compound & space group & case & theory & remark & result \\
\hline
Cu5Au6 & Immm & (011) surface & r2SCAN meta-GGA & - & work function Φ 4.78 eV \\
CsSrMnBr₅ & #15 & - & r²SCAN + spin-orbit coupling & - & MCA constant 0.028 MJ/m³; anisotropy energy E_ani 0.055 meV per magnetic atom; spin magnetization 0.19 T \\
Sr₂CuGa₇ & #115 & - & r2SCAN meta-GGA & - & average net Bader charge per Sr atom 1.36 e; average net Bader charge per Cu atom -0.34 e; average net Bader charge per Ga atom -0.34 e \\
LiTiF₅ & #15 & O substitutional on F (O_F), site 4e at 0 0.93 0.25, in the growth that favours it most & r²SCAN with HSE06 band edges & further charges may be stable & formation energy at the VBM for charge state +2 -0.71 eV; formation energy at the VBM for charge state +1 0.28 eV; formation energy at the VBM for charge state 0 2.02 eV; formation energy at the VBM for charge state -1 4.68 eV \\
Ba₂Al₈S₁₃ & #6 & - & r2SCAN meta-GGA & - & computed band gap E_g 3.08 eV \\
TaNbPdS₆ & #8 & - & r²SCAN+SOC & doubtful: it includes the strain energy of another functional's geometry & ΔH_f -0.99 eV atom⁻¹ \\
ordered HfSe₁.₅S₁.₅ & #6 & - & r²SCAN+rVV10 and r²SCAN & - & maximum longitudinal piezoelectric modulus e 0.23 C/m2; maximum longitudinal piezoelectric coefficient d_33* 2.6 pC/N; max. shear d coefficient 3.4 pC/N; magnitude of d_h 1.8 pC/N; maximum longitudinal piezoelectric voltage coefficient 28.0 mV m/N; (k_t²)_max 0.6 % \\
chalcopyrite ZnGeP2 & I-42d & - & PBEsol, with HSE06's band energies & - & relative contribution of acoustic phonons to the resistivity for conduction electrons, to the nearest 5 per cent 10 %; electron momentum scattering time 86 fs; electron mobility μ_e along the most favorable axis, from full electron–phonon matrix elements 490 cm²/Vs; magnitude of the Seebeck coefficient at an electron concentration of 10¹⁸ cm⁻³ in that model 420 uV/K; DOS effective mass m*_d of electrons with HSE06 band energies 1.01 m0; ab-plane electron mobility μ_e for tetragonal, trigonal or hexagonal symmetry 340 cm²/Vs \\
Mg₂Pd₈In & #12 & - & r2SCAN meta-GGA & - & unscreened Drude plasma energy 4.41 eV; unscreened plasma energy (minimum over polarisation directions) 3.53 eV; −ε_1/ε_2 at 633 nm 0.40; solar absorptance of an opaque sample 36 %; fraction of daylight transmitted by a 10-nm-thick film 26 %; hyperbolic bandwidth 0.00 eV \\
alpha-SnSe & Pnma & at 300 K & r²SCAN+rVV10 & - & lattice thermal conductivity κ_L of an individual 100 nm crystallite along the a axis 0.72 W/m·K; intragranular κ_lat along the b axis (grain size 100 nm) 2.4 W/m·K; phonon thermal conductivity in the c direction inside one 100 nm grain 1.1 W/m·K \\
Ti₆IrGa₅ & #71 & - & r2SCAN meta-GGA & metallic, and in good metals electrons carry most of the heat & bulk modulus divided by modulus of rigidity 1.94; v_l 5.52 km s⁻¹; transverse speed of sound 3.05 km s⁻¹; average acoustic velocity 3.40 km s⁻¹; Debye temperature T_D 407 K; κ_min 1.0 W/m·K \\
InBr(110) grown on Sr₄P₂O(001) & - & - & r²SCAN+rVV10 & - & work of separation 0.99 J m⁻²; shortest interfacial contact distance 2.51 Å; interface dipole -0.37 eV \\
Mg2LaAs2 & P-3m1 & +3% biaxial strain in the (0001) plane & HSE06 hybrid DFT & - & electronic density of states near the Fermi level (within about 0.2 eV) 0.321 states/eV per atom \\
Cu₂ZnSnS₃Se & #1 & +2% uniaxial strain along [010] & PET-OMAD-S+D3(BJ) (machine-learned potential) & without LO-TO splitting & maximum zone-center phonon frequency (no LO-TO splitting) 340 cm⁻¹ \\
YNi2 & P6/mmm & - & r2SCAN meta-GGA & - & reflectance at a wavelength of 450 nm 58 %; reflectance at a wavelength of 550 nm 59 %; reflectance at a wavelength of 633 nm 57 %; reflectance at a wavelength of 650 nm 56 % \\
monoclinic hafnia & #14 & complex of a W substitutional on Hf and an O vacancy (W_Hf–V_O) & HSE06 hybrid DFT & some electrons of W_Hf–v_O(-3) may be the host's own & (-2/-3) thermodynamic transition level above the valence band edge 4.99 eV; (-2/-3) thermodynamic transition level below the conduction band edge 0.70 eV \\